| Compound | Symmetry | Case | Functional | Remark | Result |
|---|---|---|---|---|---|
| SiO2 | C222, orthorhombic | - | r2SCAN meta-GGA | signs depend on the cell's orientation | lattice contribution to the linear electro-optic coefficient r41 0.01 pm/V; lattice contribution to the linear electro-optic coefficient r63 -0.06 pm/V; lattice contribution to the linear electro-optic coefficient r52 -0.03 pm/V |
| Ca4MgS5 | Immm, orthorhombic | - | r2SCAN meta-GGA | - | hole Fröhlich coupling constant 3.28; polaron binding energy for holes 102 meV; effective mass of the hole polaron 1.8 m₀; mean longitudinal optical phonon energy 30 meV |
| RaBiPtO6 | P312, trigonal | - | r2SCAN meta-GGA | - | cell volume per atom 17.1 Å^3/atom |
| Ru2CuPtO8 | Immm, orthorhombic | -1% biaxial strain in the (100) plane | r2SCAN meta-GGA | - | maximum first-shell bond length around oxygen 2.025 Å; strain along the (100) plane normal 0.862 % |